Q: What does DFT (PBEsol) give for CaNiCu [Imma, orthorhombic]?
A: The wavenumber of the lowest-lying optical phonon at the Brillouin zone centre (negative if imaginary) is 131.7 cm^-1, the dimensionless electron–phonon coupling λel-ph is 0.167 and the electronic mean free path at T = 300 K is 14.94 nm.

Q: What does r2SCAN meta-GGA give for Rb2K4Zn2O5 [C2/m, monoclinic]?
A: The Zn NQCC (absolute value) is 60.7 MHz and the highest nuclear quadrupole resonance frequency of zinc is 18.0 MHz.